First-principles data

Q: What does DFT-HSE06 give for ZrMo2O8 (zirconium molybdate) in C2/m, monoclinic?
A: The calculated band gap is 4.61 eV.

Task: estimate the DFT-r2SCAN result for Nb2Si6V in C222, orthorhombic.
Answer: volume-normalised absorption cross-section of a small spherical particle in water over 400–700 nm 7.5 μm²/μm³ and volume-normalised absorption cross-section of a small spherical particle in water over 700–1350 nm 3.0 μm²/μm³

Q: What does DFT-r2SCAN give for the (102) surface of ZnPt(CN)4 in P42/mcm (ending in N (out of CN) over C (out of CN) and CN, from the bulk band edges)?
A: The conduction band minimum below the vacuum level is 3.11 eV.

Q: What does r²SCAN+rVV10 give for CuAl2 (110)/tetragonal ZrO2 (001) (remark: this method failed a lab check: work of separation)?
A: The ideal work of separation (W_sep) is 1.44 J/m2.

Task: estimate the r²SCAN+U result for Co3O2F4 in C2/m.
Answer: distance to the convex hull 97 meV per atom and mass per unit volume 4.84 g cm⁻³

Q: What does r²SCAN+rVV10 with HSE06 band edges give for a film of AsS2 (100) on Ca2Sn (001)?
A: The valence band offset (film relative to the substrate) is -1.57 eV and the conduction band offset (film relative to the substrate) is 0.100 eV.

Task: estimate the DFT-r2SCAN result for Ba2TmAg5S6 in C2/m (remark: 4f levels left out).
Answer: distance to the convex hull 0.0 meV per atom and mass per unit volume 6.04 g cm⁻³

Q: What does DFT-r2SCAN give for Fe4Si3Ti in P4/mmm, tetragonal?
A: The 298 K rms displacement ⟨u_c²⟩^(1/2) of titanium atoms is 0.048 angstrom, the root mean square atomic displacement (Ti, ⊥ c, 298 K) is 0.050 angstrom, the 298 K rms displacement ⟨u_c²⟩^(1/2) of iron atoms is 0.049 angstrom, the root mean square atomic displacement (Fe, ⊥ c, 298 K) is 0.050 angstrom, the 298 K rms displacement ⟨u_c²⟩^(1/2) of silicon atoms is 0.057 angstrom and the root mean square atomic displacement (Si, ⊥ c, 298 K) is 0.057 angstrom.

Task: estimate the r²SCAN with HSE06 band edges result for Se on P's site in Zn7P10 in Fdd2 (site 16b at 0.08 0.25 0.21) (remark: further charges may be stable).
Answer: (0/1+) thermodynamic transition level above the valence band edge 2.10 eV and (0/1+) thermodynamic transition level below the conduction band edge 0.02 eV

Task: estimate the DFT-r2SCAN result for strontium hexagallate magnetoplumbite (remark: has imaginary modes).
Answer: lowest phonon frequency ω_min (imaginary shown as negative) -54 cm^-1 and highest lattice vibrational frequency 784 cm^-1

Task: estimate the DFT-r2SCAN result for GeRu3Y2 in R-3m, rhombohedral.
Answer: interband ε_2 at 0.5 eV 97, interband ε_2 at 0.75 eV 79, interband ε_2 at 1 eV 53, interband ε_2 at 1.25 eV 42, interband ε_2 at 1.5 eV 31 and interband ε_2 at 2 eV 20

Q: What does DFT-PBEsol give for BaCd3O4 in Cmmm, orthorhombic?
A: The V/N is 14.8 Å³/atom.